formula  symmetry  theory  size of the spin polarisation at Fermi level [%]
B2Co3Gd  P6/mmm, hexagonal  r²SCAN  4
CrNiO3  R-3, rhombohedral  r²SCAN  100
Ce3Cl2Si  Immm, orthorhombic  r²SCAN  0.0
EuMn2Ge2  I4/mmm  r²SCAN  32
Cl5Na2Pd  C2/m, monoclinic  r2SCAN+rVV10  3